{"compound": "Ca2AsN3", "space_group": "Cmce", "method": "r²SCAN shifted to the HSE06 gap", "refractive index n along [100] at λ = 589 nm": 2.21, "refractive index at 589 nm for light polarized along b": 2.33, "refractive index n in the crystallographic c direction at λ = 589 nm": 2.30}
{"compound": "Zn3As2", "space_group": "P42/nmc", "method": "r²SCAN shifted to the HSE06 gap", "n(E ⊥ c) at 589 nm": 4.69, "refractive index n in the crystallographic c direction at λ = 589 nm": 4.78}
{"compound": "KPtAgH6", "space_group": "P312", "method": "r²SCAN shifted to the HSE06 gap", "n(E ⊥ c) at 589 nm": 2.15, "refractive index n in the crystallographic c direction at λ = 589 nm": 1.86}
{"compound": "orthorhombic Nb2Ni4O9", "space_group": "Pbcn", "method": "r²SCAN+U shifted to the HSE06 gap", "refractive index n along [100] at λ = 589 nm": 2.23, "refractive index at 589 nm for light polarized along b": 2.28, "refractive index n in the crystallographic c direction at λ = 589 nm": 2.29}
{"compound": "CaOHBr", "space_group": "C2/m", "method": "r²SCAN+rVV10 shifted to the HSE06 gap", "589 nm refractive index for polarization 17° off the c-axis": 1.75, "RI at 589 nm (vibration direction 35° from a)": 1.77, "refractive index at 589 nm for light polarized along b": 1.77}
{"compound": "KHgC2N2I", "space_group": "Cmcm", "method": "r²SCAN+rVV10 shifted to the HSE06 gap", "refractive index n along [100] at λ = 589 nm": 1.94, "refractive index at 589 nm for light polarized along b": 1.95, "refractive index n in the crystallographic c direction at λ = 589 nm": 1.99}
{"compound": "ZrBaSe3", "space_group": "Pnma", "method": "r²SCAN+rVV10 shifted to the HSE06 gap", "refractive index n along [100] at λ = 589 nm": 3.16, "refractive index at 589 nm for light polarized along b": 3.68, "refractive index n in the crystallographic c direction at λ = 589 nm": 3.23}
{"compound": "RhGdBr6", "space_group": "C2", "method": "r²SCAN+rVV10 shifted to the HSE06 gap", "589 nm refractive index for polarization 31° off the c-axis": 2.22, "RI at 589 nm (vibration direction 12° from a)": 2.27, "refractive index at 589 nm for light polarized along b": 2.27}
{"compound": "ZrCu4S4", "space_group": "I-42m", "method": "r²SCAN shifted to the HSE06 gap", "n(E ⊥ c) at 589 nm": 2.99, "refractive index n in the crystallographic c direction at λ = 589 nm": 2.95}
{"compound": "RbNaCoO3", "space_group": "C2/c", "method": "r²SCAN+U shifted to the HSE06 gap", "RI at 589 nm (vibration direction 17° from a)": 2.26, "refractive index at 589 nm for light polarized along b": 2.37, "589 nm refractive index for polarization 12° off the c-axis": 2.71}
{"compound": "scheelite-type HoLiF4", "method": "r²SCAN shifted to the HSE06 gap", "n(E ⊥ c) at 589 nm": 1.49, "refractive index n in the crystallographic c direction at λ = 589 nm": 1.50, "expt.": "refractive index 1.464 (scheelite, in the basal plane), refractive index 1.498 (single crystal, at 589 nm, along c)"}
{"compound": "ZnBeSe2", "space_group": "Pmn21", "method": "r²SCAN shifted to the HSE06 gap", "refractive index n along [100] at λ = 589 nm": 2.51, "refractive index at 589 nm for light polarized along b": 2.55, "refractive index n in the crystallographic c direction at λ = 589 nm": 2.52}
{"compound": "K2FrAt3", "space_group": "P-3m1", "method": "r²SCAN+rVV10 shifted to the HSE06 gap", "n(E ⊥ c) at 589 nm": 1.87, "refractive index n in the crystallographic c direction at λ = 589 nm": 1.88}
{"compound": "CsNpO5C", "space_group": "P63/mmc", "method": "r²SCAN shifted to the HSE06 gap", "n(E ⊥ c) at 589 nm": 1.64, "refractive index n in the crystallographic c direction at λ = 589 nm": 1.77}